Simulation summary

formula; functional; remark; VBO for holes coming from GaAs (HSE06, most stable face) [eV]
alpha-Gd₂Mo₃O₁₂(010) slab; band alignment (HSE06, as a correction to r2SCAN+U+rVV10); about 0.6 eV more on a face of like energy; 3.43